- Y6NiSi2S14 in P3, at 300 K: r²SCAN third-order anharmonic force in classically sampled thermal configurations as a percent of the harmonic force 16, Γ_4ph as a percentage of Γ_total for heat-carrying phonons 6, percentage contribution of tunneling to thermal conductivity 14
- kyawthuite (BiSbO4): LDA theoretical electronic band gap 3.0 eV
- rubidium calcium hydride (Rb2CaH4) in I4/mmm: r²SCAN average Rb vibrational frequency ωav 66 cm^-1, average Ca vibrational frequency ωav 174 cm^-1, average H vibrational frequency ωav 680 cm^-1
- MgSrGe2O6 in C2/c: r²SCAN average QTAIM atomic volume of Sr 16.9 Å3, average QTAIM atomic volume of Mg 5.5 Å3, average QTAIM atomic volume of Ge 8.1 Å3, average QTAIM atomic volume of O 17.8 Å3